Simulation summary

Formula & Space group & Functional & Result \\
\hline
PbIn$_6$Cl$_8$ & R-3, rhombohedral & r2SCAN+rVV10 & unit cell volume (hexagonal axes) 1429 Å³; number of formula units Z 3 \\
Sr$_2$As & I4/mmm, tetragonal & MACE-MPA-0 (machine-learned potential) & conventional cell volume (12 atoms) 401.6 Å³; volume per atom 33.46 Å³ \\
PdTe & P4$_2$/mmc, tetragonal & GGA-PBEsol & unit cell volume 106.6 Å³; number of formula units Z 2 \\
rutile MgF2 & P42/mnm & GGA-PBE & conventional cell volume (Z = 2) 69.80 Å³ \\
Sc$_4$MgAl$_8$ & I4/m, tetragonal & r2SCAN meta-GGA & volume of the conventional unit cell (Z = 2) 480.5 Å³ \\
Mo$_2$Sb$_3$ & C2/m, monoclinic & MACE-MPA-0 (machine-learned potential) & cell volume 420.7 Å³; number of atoms in the cell 20; volume per atom 21.04 Å³ \\
Y$_2$Ru$_3$Ga & R-3m, rhombohedral & r2SCAN meta-GGA & unit cell volume (hexagonal axes) 322.6 Å³; number of atoms in the cell 18; volume per atom 17.92 Å³ \\
HfZr$_2$Ge$_2$ & P3m1, trigonal & GGA-PBEsol & unit-cell volume (Z = 2) 217.4 Å³ \\